Simulation summary

| Compound | Space group | Functional | Result |
|---|---|---|---|
| LaC | I4/mmm, No. 139 | r2SCAN | conventional cell volume 81.84 Å³; number of atoms in the cell 4 |
| Ta2TiB6 | P6/mmm | mBEEF | conventional cell volume 79.08 Å³; number of formula units Z 1 |
| FeCoTe2 | Imm2, No. 44 | SevenNet-l3i5 (machine-learned potential) | conventional cell volume (16 atoms) 278.2 Å³ |
| K2CuAuCl6 | C2/m, No. 12 | r²SCAN+rVV10 | conventional cell volume 497.4 Å³; number of atoms in the cell 20 |
| CaZnSeTe | R3m, No. 160 | PBE | conventional cell volume (hexagonal axes, Z = 3) 312.5 Å³ |
| K4Au3I | R-3m, No. 166 | r2SCAN | conventional cell volume (hexagonal axes) 791.0 Å³; number of formula units Z 3 |
| CdMn2Br6 | C2/m, No. 12 | r²SCAN+U+rVV10 | conventional cell volume (Z = 2) 497.0 Å³; volume per atom 27.61 Å³ |
| Fe4PtNi3 | C2/m, No. 12 | PBE | conventional cell volume (16 atoms) 192.1 Å³ |
| LaPd | Pnma, No. 62 | r2SCAN | conventional cell volume 204.2 Å³; number of formula units Z 4; volume per atom 25.53 Å³ |
| IrNi3B2 | C2/m, No. 12 | r²SCAN+rVV10 | conventional cell volume (Z = 4) 241.9 Å³; volume per atom 10.08 Å³ |
| YSc2N3 | Cmcm, No. 63 | PBEsol | conventional cell volume 344.3 Å³; number of formula units Z 4; volume per atom 14.35 Å³ |
| Mg5CdZn2O8 | P4/mmm, No. 123 | PBEsol | conventional cell volume (16 atoms) 161.2 Å³; volume per atom 10.07 Å³ |
| Ta2Ag | C2/m, No. 12 | r2SCAN | conventional cell volume (Z = 16) 857.3 Å³ |
| Ag3PS4 | I-42m, No. 121 | MS0 | conventional cell volume (16 atoms) 348.1 Å³; volume per atom 21.76 Å³ |
| Na2CdBr2Cl2 | Cmmm | LDA | conventional cell volume 341.0 Å³; number of atoms in the cell 14; volume per atom 24.36 Å³ |
| Cs2HfTe3 | Cmcm | r2SCAN | conventional cell volume 1094 Å³; number of atoms in the cell 24 |
| CdI2-type RhTe2 | - | r²SCAN+D4 | conventional cell volume 72.15 Å³; number of atoms in the cell 3 |
| CuGaTe2 | I4/mcm, No. 140 | PET-MAD-S 1.6 (machine-learned potential) | conventional cell volume (Z = 4) 385.9 Å³ |
| ZrP2O6F2 | P-3m1, No. 164 | HSE06+D3 | conventional cell volume 150.5 Å³; number of formula units Z 1; volume per atom 13.68 Å³ |
| Co2SbAsS2 | P2_1, No. 4 | PET-MAD-S 1.6 (machine-learned potential) | conventional cell volume 186.6 Å³; number of formula units Z 2 |
| RbP3 | I4/mcm | r2SCAN | conventional cell volume 544.6 Å³; number of atoms in the cell 16 |
| Na2Zn(SeO4)2·2H2O | P-1 | r²SCAN+rVV10 | conventional cell volume 199.7 Å³; number of formula units Z 1 |
| VCoGe | P4/nmm | PBEsol | conventional cell volume (Z = 2) 84.75 Å³ |
| ordered W0.4Mo0.6 | C2/m, No. 12 | SevenNet-0 (machine-learned potential) | conventional cell volume (10 atoms) 160.8 Å³ |
| delafossite CuGaO2 | - | PBEsol | conventional cell volume (hexagonal axes, 12 atoms) 131.3 Å³ |
| Ba2SnRuO6 | Fm-3m, No. 225 | r2SCAN | conventional cell volume 542.3 Å³; number of atoms in the cell 40 |
| LiInGaI3 | P2_1/m, No. 11 | r²SCAN+rVV10 | conventional cell volume 431.3 Å³; number of atoms in the cell 12 |
| ZrSiC2 | R3m, No. 160 | PBEsol | conventional cell volume (hexagonal axes, Z = 3) 157.7 Å³ |
| ordered Hf0.5Ti0.5O2 | I4_1/amd, No. 141 | MACE-MPA-0+D3(BJ) (machine-learned potential) | conventional cell volume (24 atoms) 292.9 Å³ |
| LaMoN3 | Pmc21 | HSE06 | conventional cell volume (10 atoms) 136.8 Å³ |
| Ba3Hf2Nb2O12 | Pn-3m, No. 224 | HSE06 | conventional cell volume (38 atoms) 545.3 Å³ |
| SbAs3S2Se4 | Cm, No. 8 | r²SCAN+D3(BJ) | conventional cell volume 488.0 Å³; number of formula units Z 2; volume per atom 24.40 Å³ |